Tl on amorphous SiO2
functional: r²SCAN
remark: a learned potential made the glass
effective work function: 3.60 eV
work function of the parted electrode: 3.44 eV
unrelaxed work of separation: 0.140 J/m²

crystalline Ta3MoN4 on amorphous ZrO2 with 7 O/nm² between them
functional: r²SCAN
remark: a learned potential made the glass; this method failed its lab check
effective work function: 4.798 eV

HfLa gate on hafnium silicate
functional: r²SCAN
remark: a learned potential made the glass; this method failed a lab check: effective work function on HfO₂
effective work function: 3.72 eV

Ba₃V gate on hafnium oxide
functional: r²SCAN
remark: a learned potential made the glass; this method failed a lab check: effective work function on HfO₂
effective work function: 3.242 eV

largely disordered CaCd gate on alumina, interfacial oxygen 2 nm⁻²
functional: r²SCAN
remark: a learned potential made the glass; this method failed its lab check
effective work function: 3.025 eV

crystalline platinum gate on alumina
functional: r²SCAN
remark: a learned potential made the glass; this method failed its lab check
effective work function: 5.896 eV

Mg₃Mo gate on hafnium silicate
functional: r²SCAN
remark: a learned potential made the glass; this method failed a lab check: effective work function on HfO₂
effective work function: 3.776 eV